Simulation summary

With r²SCAN+U, we obtain for CoPdPt2O6 (space group Cmmm) (at 600 K) a cutoff frequency for 50% of the phonon heat transport of 74 cm-1 and a cutoff frequency for 90% of the phonon heat transport of 244 cm-1.